{"compound": "Ce6Ru2Pb", "space_group": "C2/m", "method": "r2SCAN", "states at Fermi level with spin-orbit coupling [per eV per atom]": 1.73}
{"compound": "SrCaCr(PO4)2", "space_group": "P-1, #2", "method": "HSE06", "sizes of the largest moments within atomic spheres (Cr) [μB]": 3.02}
{"compound": "LaMo2O6", "space_group": "P2_1, #4", "method": "r2SCAN+U", "mean electron mass [electron masses]": 43.00}
{"compound": "Ac2NiRhO6", "space_group": "P2_1/c, #14", "method": "r2SCAN+U", "electron mass (along b) [m_e]": 8.1, "electron mass (at 19° from the normal to the bc plane) [m_e]": 14}
{"compound": "SrMgBe2F8", "space_group": "C2/m, #12", "method": "HSE06", "calculated band gap [eV]": 9.20}
{"compound": "Co4P6N12S", "space_group": "I-43m", "method": "PET-OMat-S (machine-learned potential)", "remark": "not the ground state; without LO-TO splitting", "top optical phonon [cm⁻¹]": 1062}
{"compound": "BaRhGa2", "space_group": "Cmcm", "method": "r2SCAN", "permittivity at 633 nm (ε1)": -5.1, "permittivity at 633 nm (ε2)": 9.8}
{"compound": "BaAl2Si2", "space_group": "Cmcm", "method": "r2SCAN", "remark": "metallic, and in good metals electrons carry most of the heat", "electronic thermal conductivity by Wiedemann Franz at 300 K [W/(m K)]": 12, "bulk over shear modulus": 1.73, "longitudinal sound speed [km/s]": 5.56, "transverse sound speed [km/s]": 3.18, "mean sound speed [km/s]": 3.53, "Debye temperature [K]": 364, "minimum lattice thermal conductivity [W/(m K)]": 0.80}
{"compound": "Sr2RhTaO6", "space_group": "Fm-3m", "method": "r2SCAN", "highest NQR line (O) [MHz]": 1.31}
{"compound": "AgIn2AsTe2", "space_group": "I-4m2, #119", "method": "r2SCAN+rVV10", "mean electron mass [electron masses]": 0.04}
{"compound": "zirconium disulfide", "space_group": "Fd-3m, #227", "method": "r2SCAN", "highest phonon frequency [cm-1]": 350, "highest longitudinal phonon frequency at gamma [cm-1]": 343, "mean phonon frequency [cm-1]": 214, "Debye temperature of the mean phonon frequency [K]": 411, "widest phonon gap [cm-1]": 23, "zero point energy [meV/atom]": 39.8}
{"compound": "Sr2Ca(BO3)2", "space_group": "C2/m, #12", "method": "HSE06", "electronic permittivity": 2.94, "refractive index": 1.71, "birefringence": 0.081, "reflectance below the gap": 0.069, "electronic polarisability [Å³ per formula unit]": 12.9}
{"compound": "AgVO2(IO3)2", "space_group": "Pccn, #56", "method": "revPBE", "remark": "it relaxed far from the starting structure", "energy of formation [eV per atom]": -0.69}
{"compound": "LuMo6Se8", "space_group": "R-3, #148", "method": "r2SCAN", "bulk modulus [GPa]": 82}
{"compound": "K9Sm3Si12O32F2", "space_group": "P-1, #2", "method": "r2SCAN", "distance to the next valence band [eV]": 0.01}
{"compound": "ZrTaO4", "space_group": "P2_1/c, #14", "method": "HSE06", "sizes of the largest moments within atomic spheres (Ta) [μB]": 0.32}
{"compound": "face-centered cubic titanium", "method": "PBEsol", "density [g/cm³]": 4.763, "mean distance to the nearest neighbour [Å]": 2.868, "lattice constant a [Å]": 4.057, "mean distance from the Ti site to its 12 nearest neighbours [Å]": 2.868, "measured": "Ti (fcc, Fm-3m): a = 4.02 Å (film, nanostructure, nanocrystalline, initial growth stage, ion-beam sputtered); Ti (α, hexagonal, P63/mmc): density = 4.5 g/cm³"}
{"compound": "Ca2RuH6", "space_group": "Fm-3m", "system": "holes", "method": "HSE06 with spin–orbit coupling", "remark": "The holes are so heavy that they may hop rather than move in bands, which the calculation assumes", "Seebeck coefficient at 600 K (doping 1e+18 per cm³) [μV/K]": 891, "Seebeck coefficient at 600 K (doping 1e+19 per cm³) [μV/K]": 692, "Seebeck coefficient at 600 K (doping 1e+20 per cm³) [μV/K]": 494, "Seebeck coefficient at 600 K (doping 1e+21 per cm³) [μV/K]": 295}
{"compound": "YMoB4", "space_group": "Pbam, #55", "system": "point defect C_B, Wyck. 4h, x/a = 0.11, y/b = 0.55, z/c = 0.5, allowed chemical potentials that minimize the defect's E_f", "method": "r2SCAN with HSE06 band edges", "formation energy with Fermi level at valence band top (charge +1) [eV]": 0.30, "formation energy with Fermi level at valence band top (charge 0) [eV]": 0.82}
{"compound": "antifluorite magnesium stannide", "space_group": "Fm-3m, #225", "method": "r2SCAN+D4", "energy of formation [eV per atom]": -0.28, "measured": "formation enthalpy = -76.57 kJ/mol"}
{"compound": "nickel digermanide(101)", "space_group": "Cmce, #64", "system": "spin-unpolarized", "method": "r2SCAN", "surface energy [J/m²]": 0.81}
{"compound": "YF3(010) covered by CoAl(110)", "method": "r2SCAN+rVV10 with HSE06 band edges", "electron barrier [eV]": 3.77}
{"compound": "Heusler Pd2MnAl", "space_group": "Fm-3m, #225", "method": "r2SCAN, harmonic", "lowest optical phonon at Γ (negative if imaginary) by r2SCAN [cm⁻¹]": 127, "highest phonon at Γ without the LO shift by r2SCAN [cm⁻¹]": 253, "lowest phonon among the waves that double the cell (negative if imaginary) by r2SCAN [cm⁻¹]": 76, "most imaginary phonon (negative, or 0 if there is none) by r2SCAN [cm⁻¹]": -9, "top of the phonon spectrum by r2SCAN [cm⁻¹]": 284}
{"compound": "Sr4Cd2As2Se3", "space_group": "P63/mmc", "method": "r2SCAN+rVV10", "volume [Å³ per atom]": 28.3}